First-principles data

DFT-r2SCAN run on ScMgPt2 [P4/mmm] finished: unit cell volume = 66.48 Å³, number of formula units Z = 1
DFT-PBEsol run on NiSbO2 [C222_1, No. 20] finished: unit cell volume = 212.8 Å³, number of atoms in the cell = 16
PET-MAD-S 1.6 (machine-learned potential) run on SnMoO4F2 [Pmmm, No. 47] finished: unit cell volume = 121.2 Å³, number of atoms in the cell = 8
revPBE run on kagome-staircase Ni3V2O8 finished: unit cell volume (52 atoms) = 577.2 Å³
r2SCAN+U+rVV10 run on CrH2P3O10·2H2O [P2/c] finished: unit cell volume (44 atoms) = 448.8 Å³
GFN1-xTB (tight binding) run on In2PAs [R3m, No. 160] finished: unit cell volume (hexagonal axes, 12 atoms) = 326.9 Å³
DFT-r2SCAN run on NbWMo4 [Cmmm, No. 65] finished: unit cell volume (Z = 2) = 192.1 Å³
DFT-r2SCAN run on ScPt2Ga7 [I4/mmm, No. 139] finished: unit cell volume (20 atoms) = 345.4 Å³
PBEsol+D3(BJ) run on B-α CsSnI3 finished: unit cell volume (Z = 1) = 221.7 Å³
r2SCAN+rVV10 run on AgZr2N2I2 [R-3m, No. 166] finished: unit cell volume (hexagonal axes) = 421.5 Å³, number of atoms in the cell = 21
DFT-r2SCAN run on Li4SrAs2 [R-3m, No. 166] finished: unit cell volume (hexagonal axes) = 402.0 Å³, number of formula units Z = 3
DFT-r2SCAN run on orthorhombic GdMnO3 finished: unit cell volume (Z = 4) = 231.6 Å³, volume per atom = 11.58 Å³